1. intermetallic Rh$_{2}$CrGa [I4/mmm]: DFT-r2SCAN bare Drude plasma energy 2.38 eV, lowest plasmon frequency 12.86 eV, solar absorptance of an opaque sample 40 %, visible light transmittance of a 10 nm film 15 %, mean imaginary dielectric constant ε₂ due to interband transitions at wavelengths of 800 to 2500 nm 39